{"compound": "rhombohedral SiGe", "space_group": "No. 160", "method": "DFT-PBE", "conventional cell volume (hexagonal axes, 30 atoms) [Å³]": 661.8}
{"compound": "trigonal Mo2SSe3", "space_group": "No. 156", "method": "optB86b-vdW", "conventional cell volume (6 atoms) [Å³]": 118.8}
{"compound": "PbBrF", "space_group": "R-3m", "method": "r2SCAN+rVV10", "conventional cell volume (hexagonal axes) [Å³]": 464.6, "number of formula units Z": 6}
{"compound": "rhombohedral BiCrTe2", "space_group": "No. 166", "method": "r2SCAN+rVV10", "conventional cell volume (hexagonal axes, Z = 3) [Å³]": 353.4}
{"compound": "cubic Fr4H3F", "space_group": "No. 221", "method": "r2SCAN+rVV10", "conventional cell volume [Å³]": 248.2, "number of formula units Z": 1}
{"compound": "rhombohedral Li3AlMo2O6", "space_group": "No. 160", "method": "r2SCAN+U", "conventional cell volume (hexagonal axes) [Å³]": 324.7, "number of atoms in the cell": 36}
{"compound": "tetragonal RhCu2Al", "space_group": "No. 99", "method": "r2SCAN+rVV10", "conventional cell volume [Å³]": 49.67, "number of atoms in the cell": 4}
{"compound": "trigonal GaAl2P3", "space_group": "No. 156", "method": "MS0", "conventional cell volume [Å³]": 123.4, "number of formula units Z": 1}